First-principles data

With r2SCAN, we obtain for the (100) surface of rock-salt YN (Fm-3m) a surface formation energy of 1.13 J m⁻².